DFT results

a (101)-oriented tetragonal AgCd₂AlS₄ surface (space group I4̄2m) (half a plane of Ag termination above S, from the bulk band edges) was studied in HSE06, where its surface electron affinity equals 4.2 eV.
a (101)-oriented tetragonal BaHo₂PdO₅ surface (space group P4/mbm) (Ho termination above O, from the bulk band edges) was studied in r²SCAN (remark: 4f levels left out), where its surface electron affinity equals 1.8 eV.
A nanosheet of SnMoS₄ was studied in HSE12s, where its electron affinity equals 6.0 eV.
a (010)-oriented monoclinic MgAu₂F₈ surface (space group P2₁/c) (F termination above AuF₂ (out of AuF₃), F (out of AuF₃) and Mg, from the bulk band edges) was studied in HSE06, where its surface electron affinity equals 5.7 eV.
Within HSE06, a (101̄0)-oriented trigonal BaZnMnF₆ surface (space group P312) (half a plane of BaF₂ termination above Zn, from the bulk band edges) is found to have a surface electron affinity of 1.9 eV.
Within HSE06, a (011)-oriented monoclinic ZrNF surface (space group P2₁/c) (F termination above ZrN₂, from the bulk band edges) is found to have a surface electron affinity of 2.3 eV.
Within r²SCAN, the (20-1) surface of Ba2SrIrO6 (space group C2/m) (ending in half a plane of Sr over BaO2, from the bulk band edges) is found to have a surface electron affinity of 1.7 eV.
Within HSE06, a (001)-oriented tetragonal BaMn₂P₂ surface (space group I4/mmm) (half a plane of Ba termination above P, from the bulk band edges) (remark: The ionisation energy lies outside the usual range, so it may be wrong) is found to have a surface electron affinity of 0.4 eV.
a (001)-oriented monoclinic Mg(ClO₄)₂ surface (space group P2₁/c) (half a plane of O termination above half a plane of O, half a plane of Cl, half a plane of O, half a plane of O and Mg, from the bulk band edges) was studied in r²SCAN, where its surface electron affinity equals 2.7 eV.
a (101̄)-oriented monoclinic BiTa₃O₉ surface (space group P2₁/m) (Bi termination above 2 O, from the bulk band edges) was studied in r²SCAN, where its surface electron affinity equals 3.2 eV.
a (001)-oriented orthorhombic Cs₂PdH₂ surface (space group Pnnm) (thickness t = 13.6 Å) was studied in HISS+SOC, where its surface electron affinity equals 1.0 eV.
The (111) surface of Gd5Y3O12 (space group I212121) (ending in 3 O over 3 O and 3 O, from the bulk band edges) was studied in HSE06, where its surface electron affinity equals 1.4 eV.
Within HSE12, a nanosheet of orthorhombic WSTe (space group Pmma) (layer number N = 1) is found to have a surface electron affinity of 3.4 eV.
Within r2SCAN+U, a (110)-oriented tetragonal MgFeAlO₄ surface (space group P4₁22) (half a plane of Mg termination above FeAlO₃, from the bulk band edges) is found to have a surface electron affinity of 3.6 eV.
Within HSE06, a (110)-oriented orthorhombic BaCuO₂ surface (space group Cmcm) (Ba termination above O, from the bulk band edges) is found to have a surface electron affinity of 0.7 eV.
Within r2SCAN+U, a (112̄0)-oriented LiNbO3-type NiTiO₃ surface (O termination above O and O, from the bulk band edges) is found to have a surface electron affinity of 4.1 eV.
Within HSE06, the (100) surface of MgZn7Se8 (space group F-43m) (ending in half a plane of Zn over 4 Se, from the bulk band edges) is found to have a surface electron affinity of 3.6 eV.
The (010) surface of Mg2GaVN4 (space group Pmn21) (ending in Mg2N2 over GaVN, from the bulk band edges) was studied in HSE06, where its surface electron affinity equals 1.7 eV.
a (112)-oriented tetragonal AlAsO₄ surface (space group I4̄) (half a plane of O termination above AlAs, from the bulk band edges) was studied in r²SCAN, where its surface electron affinity equals 5.2 eV.
a (101̄4)-oriented rhombohedral KYO₂ surface (space group R3̄m) (O termination above KY, from the bulk band edges) was studied in HSE06, where its surface electron affinity equals -0.6 eV.
Within r²SCAN, a (110)-oriented orthorhombic Ca₃Ni₂O₇ surface (space group Cmc2₁) (O (out of CaO) termination above Ca (out of CaO) and O, from the bulk band edges) is found to have a surface electron affinity of 5.7 eV.
Within HSE06, the (01-15) surface of Zr2Ru3Sb2 (space group R3m) (ending in Sb over Ru, from the bulk band edges) is found to have a surface electron affinity of 2.9 eV.
Within r2SCAN+D3(BJ), a nanosheet of orthorhombic HfNAt (space group Pmmn) (2 layers thick) is found to have a surface electron affinity of 3.7 eV.
Within r²SCAN, a (011)-oriented double perovskite LiLa₂IrO₆ surface (half a plane of Li termination above O, from the bulk band edges) is found to have a surface electron affinity of 3.5 eV.
Within r²SCAN, a (001)-oriented orthorhombic Mg₁₄CdZnO₁₆ surface (space group Pmmm) (Mg₄O₄ termination above Mg₄O₄ and Mg₄O₄, from the bulk band edges) is found to have a surface electron affinity of 0.9 eV.
The (110) surface of Bi12GeO20 (space group I23) (ending in half a plane of Bi over 3 O, from the bulk band edges) was studied in HSE06, where its surface electron affinity equals 2.5 eV.
Within r²SCAN, a (011̄2)-oriented rhombohedral Ba₄HfO₆ surface (space group R3̄c) (half a plane of Ba termination above O, from the bulk band edges) is found to have a surface electron affinity of -1.0 eV.
a (101)-oriented tetragonal AuGaSe₂ surface (space group P4₂/m) (thickness t = 13.2 Å) was studied in HSE06, where its surface electron affinity equals 3.5 eV.
The (10-1) surface of TcSbO2F8 (space group P21/c) (ending in O (out of OF2) over O, F (out of OF2), Tc (out of TcF), 2 F, F, 2 F, F (out of TcF), OF (out of OF2), Sb, O, Sb, 2 F (out of OF2) and TcF, from the bulk band edges) was studied in HSE06, where its surface electron affinity equals 5.3 eV.
Within PBEsol, the (100) surface of Cs3AuGe4 (space group Pmmn) (17.8 Å film) is found to have a surface electron affinity of 2.2 eV.
Within r2SCAN+U+rVV10, a (013)-oriented orthorhombic CoMoTeO₆ surface (space group P2₁2₁2) (half a plane of O termination above half a plane of Te, O (out of CoO₂), half a plane of O, Mo, O, O, half a plane of O, CoO (out of CoO₂), half a plane of Te, CoO₂, half a plane of O and Mo, from the bulk band edges) is found to have a surface electron affinity of 3.8 eV.